With r²SCAN, we obtain for Ir2MnB in R3m, rhombohedral an E_FM − E_min (minimum over collinear and non-collinear orders) of 126 meV per magnetic atom.